Q: What does HSE06+BSE give for monoclinic In2HfCl2Br4 [C2/m]?
A: The electron–hole binding energy of the lowest direct excitonic state is 0.644 eV, the lowest dipole-allowed exciton energy is 3.077 eV and the n_BSE(589 nm) is 2.417.

Task: estimate the HSE06+BSE result for tetragonal RbLiCl2 [P4/nmm].
Answer: electron–hole binding energy of the lowest direct excitonic state 0.893 eV, lowest dipole-allowed exciton energy 5.568 eV and n_BSE(589 nm) 1.746

Q: What does HSE06+BSE give for monoclinic Mg2HfO4 [C2/m]?
A: The electron–hole binding energy of the lowest direct excitonic state is 0.585 eV, the lowest dipole-allowed exciton energy is 4.931 eV and the n_BSE(589 nm) is 1.896.

Q: What does G0W0+BSE give for BaCaHf2O6 [P4/mmm]?
A: The electron–hole binding energy of the lowest direct excitonic state is 0.605 eV and the n_BSE(589 nm) is 2.037.

Q: What does HSE06+BSE give for SnS2O8 [C2/m]?
A: The electron–hole binding energy of the lowest direct excitonic state is 1.455 eV, the reflectivity at 589 nm is 7.439 % and the index of refraction at 589 nm is 1.750.

Q: What does HSE06+BSE give for trigonal PbAg2C2O6 [P-3] (cell parameters taken from CaAg2C2O6)?
A: The electron–hole binding energy of the lowest direct excitonic state is 0.725 eV, the lowest dipole-allowed exciton energy is 3.541 eV and the n_BSE(589 nm) is 2.091.

Task: estimate the G0W0+BSE result for triclinic C9H11NO3 [P1].
Answer: electron–hole binding energy of the lowest direct excitonic state 1.722 eV, lowest dipole-allowed exciton energy 4.567 eV and n_BSE(589 nm) 1.715

Task: estimate the HSE06+BSE result for cubic germanium tetrafluoride [I-43m].
Answer: electron–hole binding energy of the lowest direct excitonic state 3.802 eV, lowest dipole-allowed exciton energy 5.413 eV and n_BSE(589 nm) 1.416

Q: What does G0W0+BSE give for β-SeO2 [Pmc21] (+1.6% biaxial strain in the (001) plane)?
A: The electron–hole binding energy of the lowest direct excitonic state is 0.969 eV, the lowest dipole-allowed exciton energy is 4.769 eV and the n_BSE(589 nm) is 2.102.
In the lab, unstrained SeO2 (P42/mbc) shows a refractive index of 1.76 (at 589 nm).

Task: estimate the HSE06+BSE result for InTaO4 [Cmmm] (+1.5% shear strain between [010] and [100]).
Answer: electron–hole binding energy of the lowest direct excitonic state 0.608 eV and n_BSE(589 nm) 2.206

Task: estimate the G0W0+BSE result for tetragonal HfZr2TiO8 [I-42m] ((001) biaxial strain, ε = +2%).
Answer: electron–hole binding energy of the lowest direct excitonic state 0.563 eV, lowest dipole-allowed exciton energy 4.850 eV and n_BSE(589 nm) 2.287

Task: estimate the HSE06+BSE result for hexagonal boron triiodide [P63/m] (at a pressure of 4 GPa).
Answer: electron–hole binding energy of the lowest direct excitonic state 0.654 eV

Q: What does HSE06+BSE give for post-aragonite calcium carbonate [Pmmn]?
A: The electron–hole binding energy of the lowest direct excitonic state is 1.848 eV and the n_BSE(589 nm) is 1.840.
Experimentally, CaCO3 (calcite) has a refractive index of 1.658 (at 589 nm, one index of a birefringent crystal).

Q: What does HSE06+BSE give for BN [P-6m2] (at 1.5 GPa)?
A: The electron–hole binding energy of the lowest direct excitonic state is 0.582 eV, the lowest dipole-allowed exciton energy is 5.137 eV and the n_BSE(589 nm) is 2.210.
Experiment gives BN (hexagonal, P63/mmc) at ambient pressure an exciton binding energy of 130 meV. Experiment gives BN (zincblende, F-43m) at ambient pressure a refractive index of 2.117 (nominally at 540-590 nm).

Task: estimate the HSE06+BSE result for monoclinic NbNO2F6 [C2/m].
Answer: electron–hole binding energy of the lowest direct excitonic state 3.129 eV, lowest dipole-allowed exciton energy 4.214 eV and n_BSE(589 nm) 1.643

Task: estimate the HSE06+BSE result for monoclinic BClBrI [P21/m] (at a pressure of 2 GPa).
Answer: electron–hole binding energy of the lowest direct excitonic state 1.700 eV, lowest dipole-allowed exciton energy 3.492 eV and n_BSE(589 nm) 2.087